Rb3PaU2As6 (C2/m) | r2SCAN+rVV10 | ΔE_hull: 32 meV/atom | atomisation energy per atom: 4.18 eV per atom | ρ: 6.32 g/cm³ | formation energy with SOC: -0.889 eV per atom
Cu2GaAlO2(AsO4)2 (P2_1) | r2SCAN+U | ΔE_hull: 0.0 meV/atom | ρ: 4.20 g/cm³